Formula & Symmetry & Method & Result \\
\hline
TaNb & P4/nmm & MACE-MPA-0 (machine-learned potential) & cell volume V 146.5 Å³; number of atoms in the cell 8 \\
Na2O & P42/mnm & SevenNet-l3i5 (machine-learned potential) & cell volume V (Z = 2) 102.4 Å³; volume per atom 17.07 Å³ \\
monoclinic K$_3$NaMnO$_4$ (potassium sodium manganese oxide) & C2/c, #15 & PBE+U & cell volume V (Z = 4) 720.4 Å³ \\
hexagonal MoOsB$_4$ (molybdenum osmium boride) & P$\bar{6}$m2, #187 & DFT (r2SCAN) & cell volume V (Z = 1) 55.26 Å³; volume per atom 9.210 Å³ \\
1T-PdSe2 & P-3m1 & BEEF-vdW & cell volume V 63.85 Å³; number of atoms in the cell 3 \\
tetragonal Ti$_6$FeRu intermetallic & I4/mmm, #139 & DFT (r2SCAN) & cell volume V 247.0 Å³; number of atoms in the cell 16 \\
rhombohedral CdZnS$_2$ (cadmium zinc sulfide) & R3m, #160 & DFT-PBEsol & cell volume V (hexagonal axes) 262.7 Å³; number of formula units Z 3 \\
rhombohedral CsNa$_2$As (cesium sodium arsenide) & R3m, #160 & hybrid DFT (HSE06) & cell volume V (hexagonal axes, 12 atoms) 446.3 Å³ \\
Ti3In & Pmmn & DFT-PBEsol & cell volume V 140.2 Å³; number of atoms in the cell 8 \\
alpha-cristobalite germanium dioxide & P4$_1$2$_1$2, #92 & DFT-PBEsol & cell volume V (12 atoms) 178.5 Å³; volume per atom 14.88 Å³ \\
monoclinic MgCd$_3$S$_3$Se & Pm, #6 & PET-MAD-S 1.6 (machine-learned potential) & cell volume V 203.7 Å³; number of atoms in the cell 8 \\
monoclinic YScSe$_2$O$_6$F$_2$ & Pm, #6 & DFT-PBEsol & cell volume V 183.6 Å³; number of formula units Z 1; volume per atom 15.30 Å³ \\